DFT results

PBE0 run on AuBe5-type ZrNi5 finished: atomic volume = 12.4 Å3/atom